Calculated properties

formula, space group, case, functional, remark, result, expt.
ordered ZnSe0.5S0.25Te0.25, "Pm, #6", -, r2SCAN+rVV10, -, energy of formation -0.6 eV/atom, -
DyMnO3, P63cm, -, r2SCAN+U, -, Curie Weiss temperature without 4f moments -97 K, -
beta-V2O5, -, -, r2SCAN+rVV10 shifted to the HSE06 gap, -, refractive index at long wavelengths 2.46; electronic permittivity 6.06; refractive index at 589 nm 2.62; birefringence at long wavelengths 0.260; birefringence at 589 nm 0.316; Abbe number 12, "V2O5 (Pmmn): refractive index 2.42, electronic permittivity 4"
InBa3P3, "Pnma, #62", -, r2SCAN+rVV10, -, energy of formation -1.2 eV/atom, -
ordered CdS0.5Se0.5, "I41/amd, #141", at 2 GPa, SevenNet-l3i5 (machine-learned potential), -, lowest optical phonon at the zone centre (negative if imaginary) 38.94 cm⁻¹, -
GaAl2As3, Pmn21, "(100) surface, 8.0 Å film", GGA-PBEsol, -, surface electron affinity 4.3 eV, -
Al2SrO4, "C2, #5", -, r²SCAN, -, elastic constant (C46) 3.5 GPa, -
"In2O3-Ga2O3 glass (39 mol% Ga2O3, balance In2O3)", -, -, r2SCAN+rVV10, a learned potential made the glass, Cahill-Pohl minimum thermal conductivity at 300 K 0.95 W/(m K); Cahill-Pohl minimum thermal conductivity at high temperature 1.1 W/(m K); longitudinal speed of sound 5.25 km/s; transverse speed of sound 2.64 km/s, -